Computed values

formula	space group	functional	total spin moment per formula unit [μB]
monoclinic K3Tl3OsO8	#12	r2SCAN	0.00